First-principles data

[hybrid DFT (HSE06)] C13H13F3N2O2 in P-1: theoretical band gap = 4.09 eV
[r2SCAN+rVV10] corundum-type In2O3 in R-3c: electrons' distance to the next band at their edge = 4.35 eV, holes' least distance to the next band, among the states near their edge = 0.00 eV, hole mass in the lightest direction = 2.65 mₑ, hole mass in the heaviest direction = 3.97 mₑ, distance from the holes' edge to the other spin's = 0.00 eV, holes' distance to the next band at their edge = 0.14 eV
[DFT (r2SCAN)] V3S5 (vanadium sulfide) in C2/m: reflectance at 58.4 nm by TDDFT = 17.5 %, reflectance at 30.4 nm by TDDFT = 0.08 %, depth of absorption at 58.4 nm by TDDFT = 11.0 nm, depth of absorption at 30.4 nm by TDDFT = 84.5 nm
[DFT (r2SCAN)] BaTe2 (barium telluride) in I4/mcm: lattice thermal conductivity along a at 300 K by the Boltzmann equation in r2SCAN = 1.42 W/(m K), lattice thermal conductivity along b at 300 K by the Boltzmann equation in r2SCAN = 1.42 W/(m K), lattice thermal conductivity along c at 300 K by the Boltzmann equation in r2SCAN = 1.39 W/(m K), free path beyond which half of the heat is carried at 300 K by the Boltzmann equation in r2SCAN = 9.4 nm, mean lattice thermal conductivity with one isotope of each element at 300 K by the Boltzmann equation in r2SCAN = 1.42 W/(m K), share of the heat-carrying phonons' scattering that is by four-phonon collisions at 300 K by the Boltzmann equation in r2SCAN = 9.5 %
[DFT (r2SCAN)] ScPt3B (scandium platinum boride) in Cmm2: volume = 14.8 Å³/atom
[DFT (r2SCAN)] Y-Pd compound YPd in Cmcm: interband ε2 (3 eV) = 8.5, interband ε2 (5 eV) = 6.8
[DFT (r2SCAN)] Ta2VFe2CoSb3 in P3m1 (remark: the magnetic order is undecided): net moment = 0.11 μB/atom
[DFT (r2SCAN)] PrCoSi in P4/nmm: permittivity at 633 nm (ε1) = 4.1, permittivity at 633 nm (ε2) = 17